DFT results

- TiAl (P-6m2), 1 + 1 superlattice: PBEsol D(E) averaged from about 0.4 eV below to about 0.4 eV above EF 1.077 states/eV per atom, maximum atom-resolved spin moment 0.054 μB, orientationally averaged unscreened plasma frequency 4.741 eV, ωp (basal plane) 5.191 eV, unscreened plasma frequency along c 3.677 eV, orientationally averaged ρλ figure of merit 7.856 10⁻¹⁶ Ω m²
- Ti3Se4Te2 (P-3m1): optB88-vdW D(E) averaged from about 0.4 eV below to about 0.4 eV above EF 0.413 states/eV per atom
- rock-salt CdO: PBE+D3 (remark: doubtful) D(E) averaged from about 0.4 eV below to about 0.4 eV above EF 0.049 states/eV per atom
- PtPd2NiGe4 (Pm): PBE D(E) averaged from about 0.4 eV below to about 0.4 eV above EF 0.324 states/eV per atom
- ordered Sn0.5Ge0.5 (R-3m): optB88-vdW D(E) averaged from about 0.4 eV below to about 0.4 eV above EF 0.181 states/eV per atom
- Li3Pb (Fm-3m), substitutional bismuth impurity at the lead site, 1 in 8: PBE D(E) averaged from about 0.4 eV below to about 0.4 eV above EF 0.315 states/eV per atom
- rock-salt LaSb (Fm-3m): PW91 D(E) averaged from about 0.4 eV below to about 0.4 eV above EF 0.179 states/eV per atom
- IrCuAl4 (I422), Cd substituting for Al, 1 in 16: r2SCAN D(E) averaged from about 0.4 eV below to about 0.4 eV above EF 0.374 states/eV per atom
- Cu3NiAl4 (Im-3m): PBEsol D(E) averaged from about 0.4 eV below to about 0.4 eV above EF 0.234 states/eV per atom
- Ti3Pt (Pm-3n), substitutional magnesium impurity at the titanium site, 1 in 24: PBEsol D(E) averaged from about 0.4 eV below to about 0.4 eV above EF 1.144 states/eV per atom
- Ta (Im-3m): LDA D(E) averaged from about 0.4 eV below to about 0.4 eV above EF 1.233 states/eV per atom
- YTaW4 (F-43m), substitutional niobium impurity at the tantalum site, 1 in 4: PBE D(E) averaged from about 0.4 eV below to about 0.4 eV above EF 0.478 states/eV per atom
- ZrMoN2 (P-6), neutral molybdenum vacancy (site 2 of 3), 36-atom cell: PBEsol D(E) averaged from about 0.4 eV below to about 0.4 eV above EF 0.343 states/eV per atom
- Sc2CuAl (Fm-3m): LDA D(E) averaged from about 0.4 eV below to about 0.4 eV above EF 0.833 states/eV per atom
- VSiC2 (P3m1), neutral carbon interstitial, 32-atom cell: PBEsol (remark: doubtful: the average over energy may be far from the value at the Fermi level itself, and can even change the other way) D(E) averaged from about 0.4 eV below to about 0.4 eV above EF 0.418 states/eV per atom
- Hf2W2C3 (R-3m): r2SCAN D(E) averaged from about 0.4 eV below to about 0.4 eV above EF 0.438 states/eV per atom